Simulation summary

When electrons in the conduction band of Sr3WN4 [Pmn21, No. 31] is calculated with HSE06 + SOC, the peak τ-scaled power factor σS²/τ at 300 K is 4.7 ×10¹⁰ W/(m K² s), the peak τ-scaled power factor σS²/τ at 600 K is 12 ×10¹⁰ W/(m K² s) and the peak τ-scaled power factor σS²/τ at 900 K is 19 ×10¹⁰ W/(m K² s).